DFT results

Ca3Pd2Ga2(210) surface (space group Pbcm) was studied in r2SCAN meta-GGA, where its surface energy per unit area equals 0.92 J m⁻².

ZnAlSi6PS (space group Pmn21) (temperature: 300, grain: 20) was studied in Boltzmann equation in PET-MAD, on a structure that the potential relaxed and DFT didn't, where its isotropic average of the lattice thermal conductivity κl at 300 K from MLP-based BTE calculations equals 22.06 W/mK, its maximum directional lattice thermal conductivity κ_lat at T = 300 K (BTE with MLIP force constants) equals 28.22 W/mK, its smallest principal value of the MLIP-based BTE lattice thermal conductivity tensor at 300 K equals 16.17 W/mK, its lattice thermal conductivity anisotropy ratio κ_max/κ_min at 300 K (BTE, machine-learned potential) equals 1.75, its isotropic average of κl at 300 K in the absence of isotopic disorder (MLFF-based Boltzmann transport calculation) equals 22.90 W/mK and its mean ratio of phonon linewidth to phonon frequency at 300 K from the Boltzmann equation with MLIP force constants equals 0.59 %.

Ca6Ni2Au (space group Immm) was studied in r2SCAN meta-GGA, where its Ni 3d PDOS per atom integrated over occupied states equals 9.2, its centroid of the occupied Ni 3d PDOS (EF = 0) equals -1.48 eV, its Au 5d PDOS per atom integrated over occupied states equals 9.9 and its centroid of the occupied Au 5d PDOS (EF = 0) equals -4.43 eV.

Within r2SCAN with HSE06 band edges, Cr on the Cu site (Cr(Cu)) in SrCu2GeS4 (space group P3221) is found to have a ZPL of the conduction-band-to-defect transition (initial charge state +1) of 1.35 eV, a reorganization energy for electron capture by the q = +1 defect of 0.25 eV, a ⟨ħω⟩ (e⁻ capture, initial q = +1) of 28 meV, a lower-bound estimate of the Huang–Rhys parameter S for electron trapping in charge state +1 of 8.8, a classical NMP barrier (e⁻ capture, initial charge state +1) of 1.24 eV and a luminescence band maximum for radiative capture of an electron by the defect with charge +1 of 1.11 eV.

Within r2SCAN meta-GGA, Sc4RuZnGa2 (space group R-3m) is found to have a mean atomic volume of 17.9 A^3/atom.

rock-salt strontium monoselenide (space group Fm-3m) (temp. 600 K) was studied in r2SCAN+rVV10, where its κ_lat equals 7.4 W/mK, its lattice thermal conductivity κ_pure of isotopically pure material equals 7.5 W/mK, its lattice thermal conductivity κL for 100 nm grains equals 5.6 W/mK, its phonon thermal diffusivity Dph equals 5.5 mm²/s, its CV equals 1.35 MJ/(m³ K) and its heat-capacity-weighted relative anharmonic linewidth (% of phonon frequency) equals 1.9.

Al on the Zr site (Al(Zr)) in Sr2Zr3O8 (space group C2/m) (2a position with (x, y, z) = (0, 0, 0)) was studied in r2SCAN with HSE06 band edges (remark: further charges may be stable), where its PL band width W(300 K) for electron capture by the 0 state equals 0.76 eV.

S on the O site (S(O)) in monoclinic hafnium dioxide (on the 4e position, fractional coordinates 0.43, 0.17, 0.66) was studied in r2SCAN with HSE06 band edges (remark: further charges may be stable), where its ZPL of the conduction-band-to-defect transition (initial charge state +2) equals 3.42 eV, its reorganization energy for electron capture by the q = +2 defect equals 2.19 eV, its ⟨ħω⟩ (e⁻ capture, initial q = +2) equals 50 meV, its lower-bound estimate of the Huang–Rhys parameter S for electron trapping in charge state +2 equals 44.1, its classical NMP barrier (e⁻ capture, initial charge state +2) equals 0.17 eV and its luminescence band maximum for radiative capture of an electron by the defect with charge +2 equals 1.23 eV.

Within r2SCAN+rVV10, the (100) surface of HgCd2SeS2 (space group Cmc21) (ending in HgSe over CdS, from the bulk band edges) is found to have an E_vac − E_CBM of 5.14 eV.

Within r2SCAN+U, a random substitutional alloy of LaV0.75Rh0.25O3 (space group P21/c) is found to have a mixing enthalpy ΔH_mix of 0.9 meV/atom, a solid-solution interaction parameter W of 0.023 eV per shared site, a ρ of 6.81 g cm⁻³ and an excess volume relative to Vegard's law of 0.0 %.

Within r2SCAN meta-GGA, Pt3CdAg (space group P2/m) is found to have an electronic DOS in a window of about ±0.4 eV centered on the Fermi energy of 0.531 states/eV per atom, a Voigt–Reuss–Hill shear modulus of 55.44 GPa, a Hill Young's modulus EH of 151.7 GPa, an ω_max(Γ) of the simulation cell of 200.1 cm-1, an enthalpy of mixing ΔH_mix from the R-3m end members Pt3Ag2 and Pt3Cd2 of -38.49 meV/atom and a VRH Poisson's ratio of 0.368.

Within r2SCAN with spin–orbit coupling, p-type carriers in Rb2Te5 (space group C2/m) (remark: The undoped crystal's own electrons and holes change the coefficient by 10 μV/K or more up to 10¹⁸ per cm³ at 600 K and up to 10¹⁹ at 900 K, and the second set's often at heavier doping and lower temperature too. Those values, of which some even have their sign reversed, hang on the gap, and on giving electrons and holes the same relaxation time. r2SCAN usually makes a gap too narrow. HSE06 gives these bands a gap of 0.76 eV) is found to have a Seebeck coefficient at 300 K and a carrier concentration of 1e+18 cm⁻³ of 385 μV/K, a Seebeck coefficient at 300 K and a carrier concentration of 1e+19 cm⁻³ of 197 μV/K, a Seebeck coefficient at 300 K and a carrier concentration of 1e+20 cm⁻³ of 67 μV/K and a Seebeck coefficient at 300 K and a carrier concentration of 1e+21 cm⁻³ of 56 μV/K.

Ca3Ti5O12 (space group C2/c) was studied in r2SCAN+U, where its C44 equals 71.5 GPa, its C55 equals 53.9 GPa, its C66 equals 52.0 GPa, its C15 equals -3.5 GPa, its C25 equals -1.1 GPa and its C35 equals 1.2 GPa.

Experiment gives MnSe (α, Fm-3m) a Curie-Weiss temperature of -361 K (magnetic susceptibility). MnSe (manganese(II) selenide) (space group Amm2) was studied in r2SCAN meta-GGA, where its paramagnetic Curie–Weiss temperature equals -1330 K.

Within rVV10, TiSeTe (space group P3m1) (on the lattice of MnSeTe) (remark: without LO-TO splitting) is found to have a highest-frequency Γ mode without LO–TO splitting of 274 cm-1.

Within r2SCAN meta-GGA, Ba2Au3ZnGa4 (space group P-4m2) is found to have a calculated band gap of 0.00 eV.

Within HSE06 with spin–orbit coupling, n-type carriers in molybdic oxide-II (space group P21/m) is found to have a max. power factor/τ (T = 300 K) of 13 ×10¹⁰ W/(m K² s), a max. power factor/τ (T = 600 K) of 31 ×10¹⁰ W/(m K² s) and a max. power factor/τ (T = 900 K) of 49 ×10¹⁰ W/(m K² s).

A two-dimensional crystal of CaThI6 (space group C2/m) (2 monolayers) was studied in r2SCAN+D3(BJ), where its cleavage energy equals 0.19 J m⁻².

Within r2SCAN+rVV10, C14H13N3O4S2 (space group P-1) is found to have a formation energy of -0.21 eV per atom.

CaCu2Ge (space group P63/mmc) was studied in r2SCAN meta-GGA, where its volume-specific absorption cross-section σ_abs/V of a small sphere in H₂O (400–700 nm) equals 24 μm²/μm³ and its volume-specific absorption cross-section σ_abs/V of a small sphere in H₂O (700–1350 nm) equals 5.8 μm²/μm³.

Within r2SCAN+rVV10 shifted to the HSE06 gap, CsLiPuCl4 (space group P21/m) is found to have a refractive index in the long-wavelength limit of 2.13, an ε∞ of 4.54, a refractive index n (λ = 589 nm) of 1.71, a double refraction at long wavelengths of 0.602, a birefringence at 589 nm of 0.663 and an energy at which direct absorption first reaches 1 per micrometre of 1.31 eV.

Ca on the Sr site (Ca(Sr)) in SrMg6Al2 (space group P4/mmm) (site fraction 1/4) was studied in r2SCAN meta-GGA, where its energy of substitution equals 0.27 eV.

Within r2SCAN meta-GGA, AgPt2F11 (space group I4/mcm) is found to have a ρλ figure of merit along the worst transport axis of 140 ×10⁻¹⁶ Ω m² and a transport spin polarization of -100 %.

Within DFT (PBEsol), Hg2Be4SeTe5 (space group P3m1) is found to have a bulk modulus B of 52 GPa.